Computed values

Task: estimate the r²SCAN result for Co2 Fe4 Ge1 Si1 (Pmn2_1) (superlattice with a 2 + 2 repeat).
Answer: mean distance from Si to its 8 nearest neighbours 2.423 Å

Task: estimate the HSE06 result for Au6 Ge5 (C2/m) (with the lattice vectors of Au6Sn5).
Answer: density of states within about 0.4 eV of the Fermi level 0.361 states/eV per atom

Q: What does r²SCAN give for Al5Si (Cm)?
A: The field gradient Vzz (Si) is 1.46 ×10²¹ V/m² and the field gradient's asymmetry (Si) is 0.31.

Task: estimate the HSE06 result for Cr1 Cu1 F5 (C2/c).
Answer: calculated least direct gap 3.77 eV